r2SCAN predicts that Pt4NiCa2Si3 [P-4m2] has a cell volume of 171.7 Å³, a number of formula units Z of 1 and a volume per atom of 17.17 Å³.

r2SCAN predicts that Be2Pt2K [I4/mmm] has a unit cell volume of 196.8 Å³ and a number of atoms in the cell of 10.

PBEsol gives SrCsH3 [Pm-3m] a conventional cell volume (5 atoms) of 110.7 Å³ and a volume per atom of 22.15 Å³.

RPBE predicts that GaAlNSb [P-6m2] has a volume of the unit cell of 86.21 Å³, a number of formula units Z of 1 and a volume per atom of 21.55 Å³.

r2SCAN predicts that Ca6FeCrN6 [R3] has a unit cell volume (hexagonal axes) of 652.3 Å³ and a number of atoms in the cell of 42.

AM05 predicts that ordered Zn0.5Cd0.5S [P-4m2] has a unit cell volume of 89.71 Å³ and a number of atoms in the cell of 4.

LDA gives CuAu-ordered Ga2PAs [P-4m2] a volume of the conventional unit cell of 83.02 Å³, a number of formula units Z of 1 and a volume per atom of 20.76 Å³.

PBEsol predicts that Nb5As4 [I4/m] has a volume of the unit cell (Z = 2) of 328.3 Å³.

PBE gives Co2Nd2Li [P4/mbm] a unit-cell volume (Z = 2) of 213.6 Å³ and a volume per atom of 21.36 Å³.

PET-MAD-S 1.6 (machine-learned potential) predicts that Rh2Ir [P-3m1] has a volume of the conventional unit cell (3 atoms) of 41.80 Å³.

B3LYP predicts that CrCl2 [Pnnm] has a unit cell volume (6 atoms) of 169.0 Å³.

PBEsol gives AuAgTa3 [Cm] a unit-cell volume of 515.5 Å³ and a number of formula units Z of 6.

r2SCAN predicts that KNaRhH5 [Pmm2] has a cell volume V of 104.9 Å³, a number of atoms in the cell of 8 and a volume per atom of 13.11 Å³.

r2SCAN predicts that ReLu2B6 [Pbam] has a volume of the conventional unit cell (36 atoms) of 370.1 Å³.

r2SCAN predicts that MgB2O4 [P21/c] has a volume of the unit cell (14 atoms) of 127.0 Å³.

r2SCAN predicts that GaPtZr [P-62c] has a volume of the conventional unit cell (Z = 6) of 315.9 Å³.

r2SCAN+U predicts that Mg31CuO32 [P4/mmm] has a unit cell volume of 595.2 Å³ and a number of formula units Z of 1.

PET-OMat-S (machine-learned potential) predicts that LuCsSTe [R3m] has a unit-cell volume (hexagonal axes) of 397.0 Å³ and a number of atoms in the cell of 12.

PBEsol predicts that Hf3Si3N8 [C2] has a unit cell volume of 322.5 Å³ and a number of formula units Z of 2.

MACE-MPA-0 (machine-learned potential) gives Pt2PdMg4 [R-3m] a volume of the conventional unit cell (hexagonal axes, 21 atoms) of 376.2 Å³.

PBEsol gives AgTeO3 [P21/m] a unit cell volume of 271.6 Å³ and a number of formula units Z of 4.

HSE06 gives MgS2O7 [P1] a cell volume (Z = 1) of 134.0 Å³.

PBEsol gives Mo3Nb [P4/mmm] a unit cell volume of 63.07 Å³ and a number of atoms in the cell of 4.

PET-MAD-S 1.6 (machine-learned potential) gives BiYLa2Sb [Pmc21] a cell volume V (10 atoms) of 325.6 Å³.